## Ba2PtH4 in P-6m2, No. 187
r2SCAN+rVV10 results
calculated energy gap: 0.2 eV

## ordered In0.5Ga0.5S, sheet, bilayer, parallel stacking, S over S
rev-vdW-DF2 results
calculated energy gap: 1.5 eV